DFT results

BiCuSF2 (Cmcm), electrons; HSE06 with spin–orbit coupling; peak thermoelectric power factor per relaxation time at room temperature: 4.4 ×10¹⁰ W/(m K² s); peak thermoelectric power factor per relaxation time at 600 K: 16 ×10¹⁰ W/(m K² s); peak thermoelectric power factor per relaxation time at 900 K: 31 ×10¹⁰ W/(m K² s)
Rb2RhSe2 (Immm); HSE06; theoretical minimum direct band gap: 1.45 eV
TiSnSe4 (C2/m); r2SCAN+rVV10 (remark: metallic, and in good metals electrons carry most of the heat); bulk-to-shear modulus ratio: 1.96; speed of sound (longitudinal): 3.23 km/s; transverse speed of sound: 1.78 km/s; mean acoustic wave velocity: 1.99 km/s; Θ_D: 204 K; κ_min: 0.45 W m⁻¹ K⁻¹
thortveitite-type Cd2V2O7; r2SCAN; 44 component of the elastic stiffness tensor in Voigt notation: 45.7 GPa; 55 component of the elastic stiffness tensor in Voigt notation: 38.5 GPa; 66 component of the elastic stiffness tensor in Voigt notation: 25.9 GPa; 15 component of the elastic stiffness tensor in Voigt notation: 4.7 GPa; 25 component of the elastic stiffness tensor in Voigt notation: 20.0 GPa; 35 component of the elastic stiffness tensor in Voigt notation: 8.8 GPa
Sb4PTe7 (P-3m1); r2SCAN+rVV10; Drude plasma frequency: 2.00 eV; Fermi-surface rms average of v_F: 3.56 ×10⁵ m/s; ρ_0λ product: 49.2 ×10⁻¹⁶ Ω m²; smallest intraband plasma frequency: 1.29 eV; Drude plasma energy (maximum over directions): 2.27 eV; resistivity–mean free path product along the best axis: 40.5 ×10⁻¹⁶ Ω m²
inverse spinel Zn2SnO4 (P4_122); r2SCAN; bulk-to-shear modulus ratio: 2.54; speed of sound (longitudinal): 6.25 km/s; transverse speed of sound: 3.18 km/s; mean acoustic wave velocity: 3.56 km/s; Θ_D: 469 K; κ_min: 1.4 W m⁻¹ K⁻¹
HfNi2ZnAl4 (I4/mmm); r2SCAN; mean atoms-in-molecules (AIM) basin volume for Hf: 15.9 Å3; mean atoms-in-molecules (AIM) basin volume for Ni: 20.1 Å3; mean atoms-in-molecules (AIM) basin volume for Zn: 17.3 Å3; mean atoms-in-molecules (AIM) basin volume for Al: 10.0 Å3
Zr2Zn2C (R-3m); r2SCAN; 11 component of the elastic stiffness tensor in Voigt notation: 220 GPa; 12 component of the elastic stiffness tensor in Voigt notation: 56.9 GPa; 13 component of the elastic stiffness tensor in Voigt notation: 81.9 GPa; 33 component of the elastic stiffness tensor in Voigt notation: 93.8 GPa; 44 component of the elastic stiffness tensor in Voigt notation: 71.3 GPa; 14 component of the elastic stiffness tensor in Voigt notation: 19.1 GPa
anduoite (RuAs2), 600 K; r2SCAN; cubic-to-harmonic force ratio in percent at classical thermal displacements: 17; 4ph percentage of the scattering rate of heat-carrying modes: 11; wave-like tunneling share of κ_L in percent: 1
cubic Dy2O3(110)/cubic Lu2O3(110); r2SCAN+rVV10 with HSE06 band edges (remark: 4f levels left out); valence band discontinuity ΔE_v (positive if higher in Dy2O3): -0.199 eV; conduction band discontinuity ΔE_c (positive if higher in Dy2O3): -0.423 eV
HfZrTiNi4As4 (Pm); r2SCAN; partial DOS of Hf 5d states at E_F per eV and Hf atom: 0.20; partial DOS of Zr 4d states at E_F per eV and Zr atom: 0.23; partial DOS of Ti 3d states at E_F per eV and Ti atom: 0.39; partial DOS of Ni 3d states at E_F per eV and Ni atom: 0.16; partial DOS of As 4s states at E_F per eV and As atom: 0.005; partial DOS of As 4p states at E_F per eV and As atom: 0.063
cubic AlAs(110)/tetragonal Zn3P2(100); r2SCAN+rVV10 with HSE06 band edges; valence band discontinuity ΔE_v (positive if higher in AlAs): -0.53 eV; conduction band discontinuity ΔE_c (positive if higher in AlAs): 0.28 eV
Sr3PtGa3Ge2 (P-62m); r2SCAN; Ge 4s orbital occupancy per atom: 1.6; Ge 4s-band center vs. E_F (occupied states): -7.83 eV; Ge 4p orbital occupancy per atom: 3.5; Ge 4p-band center vs. E_F (occupied states): -1.56 eV
Ti4AuSiC2 (P-6m2); r2SCAN; cell volume per atom: 13.3 Å^3/atom
Pt2Cu (P-3m1); r2SCAN; modulus of rigidity (G): 75 GPa; Young's modulus E: 204 GPa
Kurrol's salt (NaPO3) (P2_1/c); r2SCAN; P 3p orbital occupancy per atom: 1.2; DOS-weighted average of E − E_VBM over occupied P 3p states: -5.37 eV; O 2p orbital occupancy per atom: 5.0; DOS-weighted average of E − E_VBM over occupied O 2p states: -2.59 eV